First-principles data

[DFT (r2SCAN)] TiNiPt2 (space group P4/mmm): bulk modulus = 243 GPa
[r2SCAN+rVV10] Ba3AlS4Br (space group Pnma), at 300 K: lattice thermal conductivity = 0.87 W/(m K), isotopically pure lattice thermal conductivity = 0.88 W/(m K), lattice thermal conductivity in 100 nm grains = 0.71 W/(m K), lattice thermal diffusivity = 0.63 mm²/s, isochoric heat capacity = 1.37 MJ/(m³ K), heat capacity weighted anharmonic linewidth percent of frequency = 3.5
[DFT (r2SCAN)] Sc3Pt2Zn (space group P-3m1): permittivity at 633 nm (ε1) = -4.1, permittivity at 633 nm (ε2) = 6.4
[DFT (r2SCAN)] BiScCl6 (space group C2): shear modulus = 5 GPa, Young's modulus = 12 GPa
[r2SCAN+rVV10] calcite-type MgCO3: density = 3.05 g/cm³, energy above competing phases = -178 meV/atom, cohesive energy = 5.87 eV/atom; vs measured: density 3 g/cm³ (magnesite), cohesive energy 2707.7 kJ/mol (298.15 K, atomisation enthalpy at 298 K)
[r2SCAN+rVV10] hexagonal ZnIn2S4 (space group P-3m1): field gradient Vzz (Zn) = 5.22 ×10²¹ V/m², field gradient's asymmetry (Zn) = 0.00, quadrupole coupling size (Zn) = 15.4 MHz, highest NQR line (Zn) = 4.62 MHz
[r2SCAN+rVV10] In3Te4 (space group R-3m), Br substituting for Te (3-fold site), 1 in 16 (remark: doubtful): density of states within about 0.4 eV of the Fermi level = 0.232 states/eV per atom
[HSEsol] ordered PbTe0.5S0.5 (space group P4/mmm): calculated band gap = 0.39 eV
[HSE06+D3] C6H11NO2 (space group Pna21), at 2 GPa: calculated smallest direct gap = 6.541 eV, hole mass (harmonic mean over directions) = 1.789 m_e
[DFT (r2SCAN)] CaZr(BO3)2 (space group R-3): bulk over shear modulus = 2.09, longitudinal sound speed = 7.43 km/s, transverse sound speed = 4.02 km/s, mean sound speed = 4.48 km/s, Debye temperature = 594 K, minimum lattice thermal conductivity = 1.7 W/(m K)
[hybrid DFT (HSE06)] Au4Si (space group I-42m), -3% uniaxial strain along [110]: calculated band gap = 0.00 eV
[hybrid DFT (HSE06)] Sr3V2H2O5 (space group Immm), (103) slab, terminated by H over O, Sr and VO, from the bulk band edges: surface electron affinity = 1.67 eV